* tetragonal VMo2As (I-42m): DFT (PBE) unit cell volume (32 atoms) 480.3 Å³